Calculated properties

With vdW-DF3-opt2, we obtain for a (112̄0)-oriented surface of Ta₂NbWC₂ (tantalum niobium tungsten carbide) (space group #156) (6.2 Å slab) (remark: doubtful: it includes the strain energy of another functional's geometry) a specific surface energy of 3.73 J/m². With r2SCAN meta-GGA, we obtain for GaSnAsO₆ (101̄1) (space group #149) (remark: may be polar) a specific surface energy of 1.35 J/m². Calculations on AgZnB₄C₁₆N₁₆ (001) (space group #12) with r²SCAN+rVV10 yield a specific surface energy of 0.22 J/m². Calculations on the (10-11) surface of Ba3Sb2P (space group P-62m) with r2SCAN meta-GGA yield a specific surface energy of 0.55 J/m². With PET-MAD-S 1.6 (machine-learned potential), we obtain for ordered PdGe₀.₅Si₀.₅ (110) (space group #99) (9.6 Å slab) a specific surface energy of 0.68 J/m². With r2SCAN meta-GGA, we obtain for intermetallic Ca₄RhIn (010) (space group #15) a specific surface energy of 0.55 J/m². Calculations on KNd(CO₃)₂ (100) (space group #31) with r²SCAN+rVV10 yield a specific surface energy of 0.86 J/m². Calculations on the (001) surface of Cs2ZnBr4 (space group Pnma) (ending in Cs over 2 Br) with r²SCAN+rVV10 yield a specific surface energy of 0.16 J/m². With r2SCAN meta-GGA, we obtain for Mg₁₁BeSnSi₁₁As₂₄ (122̄) (space group #1) a specific surface energy of 0.73 J/m². With r2SCAN meta-GGA, we obtain for β-silylpotassium (001) (space group #62) a specific surface energy of 0.18 J/m². Calculations on the (0001) surface of RbSnIO6 (space group P6322) with r2SCAN meta-GGA yield a specific surface energy of 0.33 J/m². Calculations on a (010)-oriented surface of NaBaBr₃ (sodium barium bromide) (space group #62) with r2SCAN meta-GGA yield a specific surface energy of 0.28 J/m². With r2SCAN meta-GGA, we obtain for NaMgBr₂Cl (010) (space group #62) (alt. termination) a specific surface energy of 0.32 J/m². Calculations on lanthanum disilicate (311̄) (space group #12) (Si-terminated, with LaO beneath) with r2SCAN meta-GGA yield a specific surface energy of 0.86 J/m². With r2SCAN meta-GGA, we obtain for intermetallic Y₃Cu₁₁ (013) (space group #71) a specific surface energy of 1.50 J/m². With r2SCAN meta-GGA, we obtain for ordered In₀.₂Al₀.₈N (312) (space group #82) a specific surface energy of 2.27 J/m². With PET-OMat-S (machine-learned potential), we obtain for the (111) surface of Mn3Rh (space group Pm-3m) (6.2 Å film) a specific surface energy of 2.17 J/m². With r2SCAN meta-GGA, we obtain for a (011̄2)-oriented surface of Al₂Hf₅N₃ (aluminum hafnium nitride) (space group #166) a specific surface energy of 1.77 J/m². Calculations on a (100)-oriented surface of Mn₂Pd₂B (manganese palladium boride) (space group #123) with r2SCAN meta-GGA yield a specific surface energy of 1.39 J/m². Calculations on intermetallic Li₂In₃Sn₃ (011̄1) (space group #164) with r2SCAN meta-GGA yield a specific surface energy of 0.50 J/m². With r2SCAN meta-GGA, we obtain for a (023)-oriented surface of Zr₈N₅ (zirconium nitride) (space group #12) a specific surface energy of 2.22 J/m². With r2SCAN meta-GGA, we obtain for the (11-21) surface of TiTa4N6 (space group P6322) a specific surface energy of 2.52 J/m². Calculations on intermetallic Zn₂InAl₂ (100) (space group #139) (4.0 Å slab) with HSE06 hybrid DFT (remark: doubtful: it includes the strain energy of another functional's geometry) yield a specific surface energy of 0.89 J/m². With r2SCAN meta-GGA, we obtain for Si₃(BO₃)₄ (111) (space group #220) (remark: may be polar) a specific surface energy of 1.35 J/m².